Computed values

intermetallic ScAu4Zn3 [P4/mmm] | DFT-PBEsol (remark: without LO-TO splitting) | highest Γ-point phonon frequency: 231 cm⁻¹
Pt2NiGe [Fmmm], (111) surface, ending in Ni over PtGe | DFT-r2SCAN | surface energy: 1.47 J m⁻²
Eu2GeB2O8 [Pbcn], (110) surface, O (out of GeO2) termination above GeO (out of GeO2) and BO | DFT-r2SCAN | outward shift δz of outer O atoms with respect to mid-slab: 0.29 Å
Sr2PtCuGa4 [Amm2] | DFT-r2SCAN | formation energy from the elements: -0.60 eV atom⁻¹
Ag2BeGeS4 [I-4], free carriers (electrons) | r²SCAN + spin-orbit coupling | (S²σ/τ)_max at room temperature subject to abs(S) ≥ 100 μV/K: 2.0 ×10¹⁰ W/(m K² s)
RaReH9 [P63/mmc] | DFT-r2SCAN | effective mass of electrons: 1.40 m_e
intermetallic La8Y2In [C2/m] | DFT-r2SCAN | distance to the convex hull: 37 meV atom⁻¹ | cohesive energy: 3.93 eV atom⁻¹ | ρ: 6.00 g cm⁻³
lanthanum palladium sulfide (La2PdS3) [C2/c] | r²SCAN + spin-orbit coupling | intrinsic Seebeck coefficient along the direction of highest electrical conductivity at 900 K: -190 μV K⁻¹ | intrinsic thermopower along the second most conductive direction at 900 K: -681 μV K⁻¹ | Seebeck coeff. (intrinsic, 3rd most conductive direction, 900 K): -519 μV K⁻¹
CsAg2AuTe2 [C2/m] | G₀W₀@r²SCAN (with r²SCAN's spin-orbit coupling added) | minimum vertical band gap from one-shot GW with spin-orbit coupling: 1.08 eV | theoretical difference between the direct and fundamental band gaps (G0W0+SOC): 0.00 eV
barium tin phosphide (Ba3Sn2P4) [C2/c] | r²SCAN+rVV10 | effective mass of holes in the b direction: 0.14 m_e | valence-band hole effective mass at an angle of 28° to c: 0.85 m_e | hole effective mass m_h* at 2° to the [101] axis: 2.2 m_e
C7H12AgNO3S [C2] | r²SCAN + spin-orbit coupling | VB spin splitting: 0.00 meV | valence-band spin-splitting coefficient α: 0.10 eV Å | conduction band spin-splitting energy: 0.00 meV
ordered Sr0.375Ca0.625 [R-3m] | DFT-r2SCAN | magnetization M: 0.10 μB/atom
scandium indium chromium oxide (ScIn2CrO6) [R3] | r²SCAN+U | magnetization M: 0.00 μB/atom
ordered Na0.75Li0.25Br [Cmmm] | r²SCAN+rVV10 | average Na Bader charge: 0.87 e | average Li Bader charge: 0.92 e | average Br Bader charge: -0.88 e
zinc oxide [P6_3mc], biaxially strained by -1% in the (11-20) plane | DFT-PBEsol | lowest zone-centre optic mode frequency (negative when imaginary): 28.99 cm⁻¹
barium strontium telluride (Ba2SrTe3) [P-3m1], p-type conduction | r²SCAN + spin-orbit coupling | thermopower S with 1e+18 carriers/cm³ at room temperature: 475 μV K⁻¹ | thermopower S with 1e+19 carriers/cm³ at room temperature: 281 μV K⁻¹ | thermopower S with 1e+20 carriers/cm³ at room temperature: 114 μV K⁻¹ | thermopower S with 1e+21 carriers/cm³ at room temperature: 27 μV K⁻¹
CmTa2O7 [C2/m] | DFT-r2SCAN | absolute local spin moment on curium including SOC: 5.80 μB | total spin magnetization with SOC: 5.83 μB per formula unit
rubidium vanadium chloride (RbVCl3) [P6_3/mmc] | r²SCAN + spin-orbit coupling | V orbital moment for magnetization along the c axis: -0.023 μB | μ_orb of V (spins ∥ a): -0.021 μB
LuZnSbO [P4/nmm] | DFT-r2SCAN | ρ: 8.295 g cm⁻³ | average nearest-neighbor distance: 2.469 Å | unit cell dimension a: 4.016 Å | length of lattice vector c: 9.384 Å | mean Lu-site bond distance (CN = 4): 2.243 Å
BaCu2GeS4 [P3_121], (10-12) surface, CuS2 termination above Ge | DFT-r2SCAN | outward shift δz of outer S atoms with respect to mid-slab: 0.10 Å | outward shift δz of outer Cu atoms with respect to mid-slab: -0.88 Å
cubic antiperovskite copper palladium nitride, free carriers (electrons) | r²SCAN + spin-orbit coupling (remark: The undoped crystal's own electrons and holes change the coefficient by 10 μV/K or more up to 10²⁰ per cm³ at 300 K, up to 10²¹ at 600 K and up to 10²¹ at 900 K, and the second set's often at heavier doping and lower temperature too. Those values, of which some even have their sign reversed, hang on the overlap, and on giving electrons and holes the same relaxation time. r2SCAN can close a real gap. HSE06 gives these bands no gap) | maximum power factor divided by relaxation time at room temperature: 25 ×10¹⁰ W/(m K² s) | maximum power factor divided by relaxation time at 600 K: 52 ×10¹⁰ W/(m K² s) | maximum power factor divided by relaxation time at 900 K: 62 ×10¹⁰ W/(m K² s)
amorphous Al35Sn31In20Ga14 oxide | r²SCAN+rVV10 (remark: a learned potential made the glass; this method failed its lab check; its conductivities tend to be low) | κ_AF at 100 K: 0.394 W/m-K | κ_AF at 150 K: 0.547 W/m-K | κ_AF at 200 K: 0.661 W/m-K | κ_AF at 250 K: 0.743 W/m-K | κ_AF at 400 K: 0.879 W/m-K | κ_AF at 500 K: 0.922 W/m-K
Ta4WSb3As [Cm] | r²SCAN+rVV10 | bulk modulus B: 117 GPa
ordered Fe2NiIn0.5Ga0.5 [P-4m2] | DFT-PBEsol | V/N: 12.2 Å3/atom
Mg2MnWN4 [Pmn21] | DFT-r2SCAN | site magnetic moment (max.): 3.88 μB | magnetization: 0.00 T | ferromagnetic stabilization energy relative to the lowest competing magnetic order: -56 meV per magnetic atom
Y3CuGeS7 [P63], S vacancy, site 6c at 0.1 0.58 0.26 | DFT-HSE06 (remark: further charges may be stable) | transition level (2+/0) above E_v: 0.85 eV | transition level (2+/0) below E_c: 2.01 eV
scandium germanide (Sc5Ge4) [Pnma] | DFT-r2SCAN | one-dimensional rms displacement of Sc atoms at 298 K: 0.085 Å | one-dimensional rms displacement of Ge atoms at 298 K: 0.083 Å
TaMo3S4Se2Te2 [P3m1] | rVV10 | V/N: 21.3 Å3/atom
antiperovskite Y3SnC | PBEsol + spin-orbit coupling | superconducting T_c for a Coulomb pseudopotential of 0.10: 0.00 K | superconducting T_c for a Coulomb pseudopotential of 0.16: 0.00 K
intermetallic LaPd [P2_1/m] | BEEF-vdW | D(E) averaged from about 0.4 eV below to about 0.4 eV above E_F: 0.840 states/eV per atom
Ba6PdAs2N [P21/c] | r²SCAN+rVV10 | electric field gradient V_zz at As: -3.73 ×10²¹ V/m² | EFG asymmetry (As): 0.47 | As quadrupolar coupling magnitude: 28.1 MHz | As NQR frequency ν_NQR (highest line): 14.5 MHz | electric field gradient V_zz at N: 1.17 ×10²¹ V/m² | EFG asymmetry (N): 0.69
In2GaAs3 [I-4m2], holes | r²SCAN + spin-orbit coupling (remark: The undoped crystal's own electrons and holes change the coefficient by 10 μV/K or more up to 10¹⁹ per cm³ at 600 K and up to 10¹⁹ at 900 K, and the second set's often at heavier doping and lower temperature too. Those values, of which some even have their sign reversed, hang on the gap, and on giving electrons and holes the same relaxation time. r2SCAN usually makes a gap too narrow. HSE06 gives these bands a gap of 0.49 eV) | thermopower S with 1e+18 carriers/cm³ at 900 K: -80 μV K⁻¹ | thermopower S with 1e+19 carriers/cm³ at 900 K: 203 μV K⁻¹ | thermopower S with 1e+20 carriers/cm³ at 900 K: 241 μV K⁻¹ | thermopower S with 1e+21 carriers/cm³ at 900 K: 105 μV K⁻¹